First-principles data

Task: estimate the r2SCAN result for MgZnS2 [P-4m2].
Answer: main Raman peak position 109 cm^-1, percent of the area under the Raman spectrum due to the strongest band 73, scattering efficiency of the strongest Raman line 34 ×10⁻⁹ per cm per sr, spectrally integrated Raman efficiency (all bands) 46 ×10⁻⁹ per cm per sr and Tr(ε∞)/3 4.53

Q: What does r2SCAN+rVV10 and r2SCAN give for AlBi3S6 [Cmc21, #36]?
A: The main Raman peak position is 196 cm^-1, the percent of the area under the Raman spectrum due to the strongest band is 15, the scattering efficiency of the strongest Raman line is 1600 ×10⁻⁹ per cm per sr, the spectrally integrated Raman efficiency (all bands) is 11000 ×10⁻⁹ per cm per sr and the Tr(ε∞)/3 is 10.58.

Task: estimate the r2SCAN result for Cu3VTeS3 [R3m].
Answer: main Raman peak position 415 cm^-1, percent of the area under the Raman spectrum due to the strongest band 19, scattering efficiency of the strongest Raman line 2100 ×10⁻⁹ per cm per sr, spectrally integrated Raman efficiency (all bands) 11000 ×10⁻⁹ per cm per sr and Tr(ε∞)/3 7.78

Q: What does r2SCAN+rVV10 and r2SCAN give for Au2BaS2 [I41/amd, #141]?
A: The main Raman peak position is 347 cm^-1, the percent of the area under the Raman spectrum due to the strongest band is 68, the scattering efficiency of the strongest Raman line is 350 ×10⁻⁹ per cm per sr, the spectrally integrated Raman efficiency (all bands) is 510 ×10⁻⁹ per cm per sr and the Tr(ε∞)/3 is 5.95.

Task: estimate the r2SCAN result for HgNd2O4 [C2/m, #12].
Answer: main Raman peak position 639 cm^-1, percent of the area under the Raman spectrum due to the strongest band 31, scattering efficiency of the strongest Raman line 490 ×10⁻⁹ per cm per sr, spectrally integrated Raman efficiency (all bands) 1600 ×10⁻⁹ per cm per sr and Tr(ε∞)/3 4.38

Q: What does r2SCAN give for NiSi2 [Fm-3m, #225]?
A: The main Raman peak position is 329 cm^-1.

Q: What does r2SCAN give for Ca2Ba3Si2N6 [C2/c, #15]?
A: The main Raman peak position is 122 cm^-1, the percent of the area under the Raman spectrum due to the strongest band is 9, the scattering efficiency of the strongest Raman line is 98 ×10⁻⁹ per cm per sr, the spectrally integrated Raman efficiency (all bands) is 1100 ×10⁻⁹ per cm per sr and the Tr(ε∞)/3 is 5.36.

Task: estimate the r2SCAN+rVV10 and r2SCAN result for SnSe2 [Fd-3m].
Answer: main Raman peak position 191 cm^-1, percent of the area under the Raman spectrum due to the strongest band 95, scattering efficiency of the strongest Raman line 9800 ×10⁻⁹ per cm per sr, spectrally integrated Raman efficiency (all bands) 10000 ×10⁻⁹ per cm per sr and Tr(ε∞)/3 8.39
In experiments on SnSe2 (P-3m1), the electronic permittivity is 10.7 (in the basal plane, infrared reflectivity).